* MgTi₃N₄ (Pm3̄m): r²SCAN Fermi velocity (RMS average) 6.90 10⁵ m/s, unscreened plasma frequency along a 5.61 eV, plasma frequency along the b axis 5.61 eV, plasma frequency along the c axis 5.61 eV
* Zr₄Os₂N (Fd3̄m): r²SCAN Fermi velocity (RMS average) 2.36 10⁵ m/s, unscreened plasma frequency along a 1.62 eV, plasma frequency along the b axis 1.62 eV, plasma frequency along the c axis 1.62 eV